First-principles data

With r2SCAN+SOC, we obtain for free carriers (electrons) in Ga4SnSb2Se (space group I-42m) (remark: The undoped crystal's own electrons and holes change the coefficient by 10 μV/K or more up to 10¹⁸ per cm³ at 600 K and up to 10¹⁹ at 900 K, and the second set's often at heavier doping and lower temperature too. Those values hang on the gap, and on giving electrons and holes the same relaxation time. r2SCAN usually makes a gap too narrow. HSE06 gives these bands a gap of 0.59 eV) a Seebeck coefficient at 900 K (doping 1e+18 per cm³) of -172 μV/K, a Seebeck coefficient at 900 K (doping 1e+19 per cm³) of -234 μV/K and a Seebeck coefficient at 900 K (doping 1e+20 per cm³) of -138 μV/K. Calculations on free carriers (electrons) in molybdic anhydride (MoO3) (space group Pna2_1) with r2SCAN+SOC yield a Seebeck coefficient at 900 K (doping 1e+18 per cm³) of -735 μV/K, a Seebeck coefficient at 900 K (doping 1e+19 per cm³) of -537 μV/K, a Seebeck coefficient at 900 K (doping 1e+20 per cm³) of -340 μV/K and a Seebeck coefficient at 900 K (doping 1e+21 per cm³) of -151 μV/K. With HSE, we obtain for free carriers (electrons) in melilite-type Ho2Be2SiO7 a Seebeck coefficient at 900 K (doping 1e+18 per cm³) of -561 μV/K, a Seebeck coefficient at 900 K (doping 1e+19 per cm³) of -364 μV/K, a Seebeck coefficient at 900 K (doping 1e+20 per cm³) of -178 μV/K and a Seebeck coefficient at 900 K (doping 1e+21 per cm³) of -51 μV/K. With HSE06+SOC, we obtain for holes in CoAuS2 (space group P63/mmc) a Seebeck coefficient at 900 K (doping 1e+18 per cm³) of 580 μV/K, a Seebeck coefficient at 900 K (doping 1e+19 per cm³) of 410 μV/K, a Seebeck coefficient at 900 K (doping 1e+20 per cm³) of 224 μV/K and a Seebeck coefficient at 900 K (doping 1e+21 per cm³) of 92 μV/K. Calculations on electrons in BaYGaS4 (space group P21/m) with r2SCAN+SOC yield a Seebeck coefficient at 900 K (doping 1e+18 per cm³) of -583 μV/K, a Seebeck coefficient at 900 K (doping 1e+19 per cm³) of -385 μV/K, a Seebeck coefficient at 900 K (doping 1e+20 per cm³) of -196 μV/K and a Seebeck coefficient at 900 K (doping 1e+21 per cm³) of -55 μV/K. With HSE06+SOC, we obtain for electrons in AgCuAl2Te4 (space group I-42m) a Seebeck coefficient at 900 K (doping 1e+18 per cm³) of -537 μV/K, a Seebeck coefficient at 900 K (doping 1e+19 per cm³) of -345 μV/K and a Seebeck coefficient at 900 K (doping 1e+20 per cm³) of -182 μV/K. Calculations on free carriers (electrons) in KLiO (space group Cmce) with HSE06+SOC yield a Seebeck coefficient at 900 K (doping 1e+18 per cm³) of -539 μV/K, a Seebeck coefficient at 900 K (doping 1e+19 per cm³) of -343 μV/K and a Seebeck coefficient at 900 K (doping 1e+20 per cm³) of -160 μV/K. With r2SCAN+SOC, we obtain for free carriers (electrons) in Sb2F7 (space group P2_1/m) a Seebeck coefficient at 900 K (doping 1e+18 per cm³) of -750 μV/K, a Seebeck coefficient at 900 K (doping 1e+19 per cm³) of -551 μV/K, a Seebeck coefficient at 900 K (doping 1e+20 per cm³) of -353 μV/K and a Seebeck coefficient at 900 K (doping 1e+21 per cm³) of -151 μV/K. With HSE06+SOC, we obtain for free carriers (electrons) in Bi3InSe6 (space group R3m) a Seebeck coefficient at 900 K (doping 1e+18 per cm³) of -146 μV/K, a Seebeck coefficient at 900 K (doping 1e+19 per cm³) of -205 μV/K and a Seebeck coefficient at 900 K (doping 1e+20 per cm³) of -89 μV/K. Calculations on holes in GaAl3O6 (space group R-3) with r2SCAN+SOC yield a Seebeck coefficient at 900 K (doping 1e+18 per cm³) of 869 μV/K, a Seebeck coefficient at 900 K (doping 1e+19 per cm³) of 671 μV/K, a Seebeck coefficient at 900 K (doping 1e+20 per cm³) of 472 μV/K and a Seebeck coefficient at 900 K (doping 1e+21 per cm³) of 274 μV/K. Calculations on free holes in LiInSi2O6 clinopyroxene with r2SCAN+SOC (remark: The holes are so heavy that they may hop rather than move in bands, which the calculation assumes) yield a Seebeck coefficient at 900 K (doping 1e+18 per cm³) of 844 μV/K, a Seebeck coefficient at 900 K (doping 1e+19 per cm³) of 646 μV/K, a Seebeck coefficient at 900 K (doping 1e+20 per cm³) of 448 μV/K and a Seebeck coefficient at 900 K (doping 1e+21 per cm³) of 252 μV/K. With HSE06+SOC, we obtain for free carriers (electrons) in ordered Cd0.5Zn0.5GeAs2 (space group I-4) a Seebeck coefficient at 900 K (doping 1e+18 per cm³) of -293 μV/K, a Seebeck coefficient at 900 K (doping 1e+19 per cm³) of -158 μV/K and a Seebeck coefficient at 900 K (doping 1e+20 per cm³) of -131 μV/K. With r2SCAN+SOC, we obtain for free holes in cobalt phosphoselenide (CoPSe) (space group P2_1/c) (remark: The undoped crystal's own electrons and holes change the coefficient by 10 μV/K or more up to 10¹⁹ per cm³ at 600 K and up to 10²⁰ at 900 K, and the second set's often at heavier doping and lower temperature too. Those values hang on the gap, and on giving electrons and holes the same relaxation time. r2SCAN usually makes a gap too narrow. HSE06 gives these bands a gap of 0.92 eV) a Seebeck coefficient at 900 K (doping 1e+18 per cm³) of 98 μV/K, a Seebeck coefficient at 900 K (doping 1e+19 per cm³) of 129 μV/K, a Seebeck coefficient at 900 K (doping 1e+20 per cm³) of 184 μV/K and a Seebeck coefficient at 900 K (doping 1e+21 per cm³) of 69 μV/K. With HSE, we obtain for free carriers (electrons) in PrAlH6 (space group R-3m) a Seebeck coefficient at 900 K (doping 1e+18 per cm³) of -637 μV/K, a Seebeck coefficient at 900 K (doping 1e+19 per cm³) of -441 μV/K, a Seebeck coefficient at 900 K (doping 1e+20 per cm³) of -261 μV/K and a Seebeck coefficient at 900 K (doping 1e+21 per cm³) of -117 μV/K. With r2SCAN+SOC, we obtain for free carriers (electrons) in scandium orthotantalate (ScTaO4) (space group P2_1/c) a Seebeck coefficient at 900 K (doping 1e+18 per cm³) of -665 μV/K, a Seebeck coefficient at 900 K (doping 1e+19 per cm³) of -467 μV/K, a Seebeck coefficient at 900 K (doping 1e+20 per cm³) of -272 μV/K and a Seebeck coefficient at 900 K (doping 1e+21 per cm³) of -95 μV/K. Calculations on free holes in HoBi2O4Br (space group P4/mmm) with HSE yield a Seebeck coefficient at 900 K (doping 1e+18 per cm³) of 725 μV/K, a Seebeck coefficient at 900 K (doping 1e+19 per cm³) of 527 μV/K, a Seebeck coefficient at 900 K (doping 1e+20 per cm³) of 332 μV/K and a Seebeck coefficient at 900 K (doping 1e+21 per cm³) of 156 μV/K. Calculations on free holes in anti-K2NiF4-type Ba4As2O with r2SCAN+SOC (remark: The undoped crystal's own electrons and holes change the coefficient by 10 μV/K or more up to 10¹⁸ per cm³ at 900 K, and the second set's often at heavier doping and lower temperature too. Those values hang on the gap, and on giving electrons and holes the same relaxation time. r2SCAN usually makes a gap too narrow. HSE06 gives these bands a gap of 1.13 eV) yield a Seebeck coefficient at 900 K (doping 1e+18 per cm³) of 501 μV/K, a Seebeck coefficient at 900 K (doping 1e+19 per cm³) of 477 μV/K, a Seebeck coefficient at 900 K (doping 1e+20 per cm³) of 295 μV/K and a Seebeck coefficient at 900 K (doping 1e+21 per cm³) of 155 μV/K. Calculations on free carriers (electrons) in yttrium trinitrate (Y(NO3)3) (space group P2_1/c) with HSE06+SOC yield a Seebeck coefficient at 900 K (doping 1e+18 per cm³) of -735 μV/K, a Seebeck coefficient at 900 K (doping 1e+19 per cm³) of -537 μV/K, a Seebeck coefficient at 900 K (doping 1e+20 per cm³) of -339 μV/K and a Seebeck coefficient at 900 K (doping 1e+21 per cm³) of -145 μV/K. With r2SCAN+SOC, we obtain for electrons in YAg(CO3)2 (space group C2/c) a Seebeck coefficient at 900 K (doping 1e+18 per cm³) of -615 μV/K, a Seebeck coefficient at 900 K (doping 1e+19 per cm³) of -418 μV/K, a Seebeck coefficient at 900 K (doping 1e+20 per cm³) of -226 μV/K and a Seebeck coefficient at 900 K (doping 1e+21 per cm³) of -74 μV/K. With HSE06+SOC, we obtain for free carriers (electrons) in CaBi4S7 (space group Cm) a Seebeck coefficient at 900 K (doping 1e+18 per cm³) of -509 μV/K, a Seebeck coefficient at 900 K (doping 1e+19 per cm³) of -323 μV/K and a Seebeck coefficient at 900 K (doping 1e+20 per cm³) of -139 μV/K. Calculations on free carriers (electrons) in UH12C8O6 (space group P-1) with HSE06+SOC (remark: The electrons are so heavy that they may hop rather than move in bands, which the calculation assumes) yield a Seebeck coefficient at 900 K (doping 1e+18 per cm³) of -811 μV/K, a Seebeck coefficient at 900 K (doping 1e+19 per cm³) of -612 μV/K, a Seebeck coefficient at 900 K (doping 1e+20 per cm³) of -414 μV/K and a Seebeck coefficient at 900 K (doping 1e+21 per cm³) of -211 μV/K. Calculations on electrons in Ba2SrMoO6 (space group C2/m) with r2SCAN+SOC yield a Seebeck coefficient at 900 K (doping 1e+18 per cm³) of -733 μV/K, a Seebeck coefficient at 900 K (doping 1e+19 per cm³) of -535 μV/K, a Seebeck coefficient at 900 K (doping 1e+20 per cm³) of -339 μV/K and a Seebeck coefficient at 900 K (doping 1e+21 per cm³) of -153 μV/K. With r2SCAN+SOC, we obtain for free carriers (electrons) in ordered CuGaSe1.5S0.5 (space group C2) (remark: The undoped crystal's own electrons and holes change the coefficient by 10 μV/K or more up to 10¹⁸ per cm³ at 900 K, and the second set's often at heavier doping and lower temperature too. Those values hang on the gap, and on giving electrons and holes the same relaxation time. r2SCAN usually makes a gap too narrow. HSE06 gives these bands a gap of 1.51 eV) a Seebeck coefficient at 900 K (doping 1e+18 per cm³) of -343 μV/K, a Seebeck coefficient at 900 K (doping 1e+19 per cm³) of -186 μV/K and a Seebeck coefficient at 900 K (doping 1e+20 per cm³) of -73 μV/K. With HSE, we obtain for holes in DyTiO3Cl (space group C2/m) a Seebeck coefficient at 900 K (doping 1e+18 per cm³) of 813 μV/K, a Seebeck coefficient at 900 K (doping 1e+19 per cm³) of 615 μV/K, a Seebeck coefficient at 900 K (doping 1e+20 per cm³) of 417 μV/K and a Seebeck coefficient at 900 K (doping 1e+21 per cm³) of 221 μV/K.